Calculated properties

Q: What does r2SCAN with HSE06 band edges give for a Sb-on-Bi antisite (Sb(Bi)) in monoclinic Ba2BiO6Sb (in the growth that favours it most) (remark: further charges may be stable)?
A: The ΔE_f(q = +2) with the Fermi energy at the VBM is -2.45 eV, the ΔE_f(q = +1) with the Fermi energy at the VBM is -0.54 eV and the ΔE_f(q = 0) with the Fermi energy at the VBM is 0.67 eV.

Task: estimate the r2SCAN meta-GGA result for AgPSi in R3m.
Answer: average atomic basin volume of silver from Bader analysis 25.2 Å3, average atomic basin volume of silicon from Bader analysis 12.2 Å3 and average atomic basin volume of phosphorus from Bader analysis 24.6 Å3